r2SCAN+rVV10 gives Ce(001) on La-ended La2SiO5(010) (X1 oxyorthosilicate structure) (remark: this method failed its lab check) a work of separation of 1.40 J/m², a work of adhesion (at most twice the metal's surface energy) of 1.40 J/m² and a contact angle of 92 degrees.

r2SCAN+rVV10 gives trigonal Co₂AlSi₂ (01-11) on top of cubic gallium antimonide (100) (remark: this method failed a lab check: work of separation) a work of separation of 1.73 J/m².

r2SCAN+rVV10 gives P-4m2 InGaAs2(112) [zincblende (110)] on I-42d CuInSe2(110), fit 2 a work of separation of 1.25 J/m², a shortest distance across of 2.34 Å and an interface dipole of -0.18 eV.

r2SCAN+rVV10 predicts that I4/m Ba2CaWO6(112) on Imma Zn2SnO4(010) [spinel (110)] has a work of separation of 1.99 J/m², a shortest distance across of 2.02 Å and an interface dipole of -0.647 eV.

r2SCAN+rVV10 gives tetragonal AgIn₅Se₈ (001) on top of cubic gallium arsenide (110) a work of separation of 0.286 J/m², a shortest distance across of 2.62 Å and an interface dipole of 0.552 eV.

r2SCAN+rVV10 predicts that fcc actinium (111) on top of fcc copper (111), lattice match 2 has a work of separation of 2.58 J/m², a shortest distance across of 2.92 Å and a contact potential of -1.74 eV.

r2SCAN+rVV10 gives fcc gold (111) on top of orthorhombic rubidium trisulfide (110) (remark: this method failed a lab check: work of separation) a work of separation of 0.531 J/m².

r2SCAN+rVV10 gives Cr(110) on Mg2SiO4(100) (olivine structure) (remark: this method failed a lab check: a work of adhesion's change between two substrates) a work of separation of 1.22 J/m², a work of adhesion (at most twice the metal's surface energy) of 1.22 J/m² and a contact angle of 128 degrees.

r2SCAN+rVV10 gives cubic cesium hexafluorogermanate (111) on top of 6H silicon carbide (0001)A, lattice match 2 a work of separation of 0.798 J/m², a shortest distance across of 2.39 Å and an interface dipole of -1.98 eV.

r2SCAN+rVV10 gives tetragonal AlInAs₂ (100) [zincblende (110)] on top of pyrochlore gadolinium titanate (110) a work of separation of 0.478 J/m², a shortest distance across of 1.76 Å and an interface dipole of 0.827 eV.

r2SCAN+rVV10 predicts that P6/mmm TaB2(0001) on R-3c InF3(0001) (remark: this method failed a lab check: work of separation) has a work of separation of 2.20 J/m².

r2SCAN+rVV10 predicts that P-6m2 WN(10-10) on Fm-3m PbS(100) (remark: this method failed a lab check: work of separation) has a work of separation of 0.85 J/m².

r2SCAN+rVV10 gives tetragonal TiAlN₂ (001) [rock salt (100)] on top of cubic iron(II,III) oxide (100) a work of separation of 3.94 J/m², a shortest distance across of 1.88 Å and a contact potential of -3.18 eV.

r2SCAN+rVV10 gives orthorhombic antimony trisulfide (100) on top of orthorhombic HfGeTe₄ (010) a work of separation of 0.371 J/m², a shortest distance across of 3.51 Å and an interface dipole of 0.191 eV.

r2SCAN+rVV10 predicts that monoclinic indium germanate (110) on top of cubic aluminum antimonide (110) has a work of separation of 1.05 J/m², a shortest distance across of 1.76 Å and an interface dipole of 0.77 eV.

r2SCAN+rVV10 predicts that cubic zinc sulfide (100) on top of orthorhombic antiperovskite Ba₃GeO (010) has a work of separation of 1.32 J/m² and a shortest distance across of 1.88 Å.

r2SCAN+rVV10 predicts that Ni(111) on Li3PO4(010) (lithiophosphate structure) (remark: this method failed a lab check: a work of adhesion's change between two substrates) has a work of separation of 0.70 J/m², a work of adhesion (at most twice the metal's surface energy) of 0.70 J/m² and a contact angle of 136 degrees.

r2SCAN+rVV10 gives orthorhombic lead zirconate (100) on top of rhombohedral NaInS₂ (10-14) a work of separation of 0.67 J/m², a shortest distance across of 2.20 Å and an interface dipole of -0.57 eV.

r2SCAN+rVV10 gives tetragonal HfSiS (001) on top of orthorhombic thorium disulfide (001) (remark: this method failed a lab check: work of separation) a work of separation of 0.60 J/m².

r2SCAN+rVV10 gives tetragonal lanthanum oxychloride (001) on top of cubic germanium (100) a work of separation of 0.345 J/m², a shortest distance across of 3.56 Å and an interface dipole of 0.893 eV.

r2SCAN+rVV10 predicts that tetragonal tin (110) on top of cubic cobalt monosilicide (110) has a work of separation of 1.86 J/m², a shortest distance across of 2.58 Å and a contact potential of -0.554 eV.

r2SCAN+rVV10 predicts that tetragonal Ag₂BaGeS₄ (110) on top of rhombohedral alumina (0001) has a work of separation of 0.90 J/m², a shortest distance across of 2.26 Å and an interface dipole of 1.06 eV.

r2SCAN+rVV10 gives R-3m Bi4Se3(0001) on P63/mmc Ru(0001) a work of separation of 1.93 J/m², a shortest distance across of 2.46 Å and a contact potential of -0.644 eV.

r2SCAN+rVV10 predicts that face-centered cubic silver (111) on top of cubic barium fluoride (111) (remark: this method failed a lab check: work of separation) has a work of separation of 0.425 J/m².

r2SCAN+rVV10 gives β-PbF₂ (111) on top of cubic rubidium selenide (111) a work of separation of 0.298 J/m², a shortest distance across of 2.70 Å and an interface dipole of 1.65 eV.

r2SCAN+rVV10 gives P4/nmm AgLaOS(001) on Pm-3m BaSnO3(100) a work of separation of 1.48 J/m², a shortest distance across of 2.53 Å and an interface dipole of -1.19 eV.

r2SCAN+rVV10 gives cubic lanthanum dihydride (111) on top of hexagonal nickel nitride (0001) a work of separation of 2.79 J/m², a shortest distance across of 1.59 Å and a contact potential of -2.66 eV.

r2SCAN+rVV10 gives F-43m AlSb(111)B on P6322 BaAl2O4(0001) a work of separation of 1.70 J/m², a shortest distance across of 1.84 Å and an interface dipole of 1.30 eV.

r2SCAN+rVV10 gives α-Ti₃AlC₂ (0001) on top of hexagonal aluminum nitride (10-10), lattice match 4 (remark: this method failed a lab check: work of separation) a work of separation of 3.01 J/m².

r2SCAN+rVV10 gives β-Ba₂TiO₄ (10-1) on top of vacancy-ordered double perovskite cesium zirconium chloride (110) a work of separation of 0.48 J/m², a shortest distance across of 3.07 Å and an interface dipole of -0.73 eV.

r2SCAN+rVV10 predicts that R-3m RbLaSe2(0001) on P63/mmc InSe(0001) has a work of separation of 0.162 J/m², a shortest distance across of 3.35 Å and an interface dipole of -1.62 eV.

r2SCAN+rVV10 gives MAX-phase Zr₂InN (10-10) on top of tetragonal Ba₂OTe (001) (remark: this method failed a lab check: work of separation) a work of separation of 0.432 J/m².